Li₂CdGeO₄ (space group Pmn2₁, no. 31)
functional: r²SCAN
bulk modulus at 0 K: 75 GPa
bulk modulus at 300 K: 74 GPa
constant-pressure heat capacity at 300 K: 149.6 J/(mol K)
specific heat capacity at 300 K: 0.570 J/(g K)